{"formula": "KCuHfS3", "sg": "Cmcm, no. 63", "xc": "DFT (PBE)", "total magnetic moment per formula unit [μB]": 0.00}
{"formula": "Cu4Mg7InAl4Se16", "sg": "P-4", "xc": "DFT (r2SCAN)", "magnetic moment [μB/formula unit]": 0.00}
{"formula": "RhAg12Au7Zn8", "sg": "R3m, no. 160", "xc": "DFT (r2SCAN)", "net moment [μB/formula unit]": 0.00}
{"formula": "LuPaIr2", "sg": "C2/m, no. 12", "xc": "DFT (PBEsol)", "total magnetic moment [μB per formula unit]": 0.00}